Computed values

r²SCAN with HSE06's shift run on melt-quenched amorphous Sb38Se16Te46 (remark: a learned potential made the glass) finished: index of refraction at 1550 nm = 4.602
r²SCAN with HSE06's shift run on melt-quenched amorphous Sb49Se51 (remark: a learned potential made the glass) finished: index of refraction at 1550 nm = 3.846
r²SCAN with HSE06's shift run on melt-quenched amorphous As13Se72Te15 finished: index of refraction at 1550 nm = 3.138
r²SCAN with HSE06's shift run on amorphous Sb24Ge18S58 (remark: a learned potential made the glass) finished: index of refraction at 1550 nm = 2.648
r²SCAN with HSE06's shift run on melt-quenched amorphous Ge29S24Se16Te31 (remark: a learned potential made the glass) finished: index of refraction at 1550 nm = 3.079
r²SCAN with HSE06's shift run on melt-quenched amorphous As19Ga13In9Se59 (remark: a learned potential made the glass) finished: index of refraction at 1550 nm = 2.694
r²SCAN with HSE06's shift run on amorphous Ge27Se48S25 (remark: a learned potential made the glass) finished: index of refraction at 1550 nm = 2.283
r²SCAN with HSE06's shift run on amorphous As11Se89 (remark: a learned potential made the glass) finished: index of refraction at 1550 nm = 2.704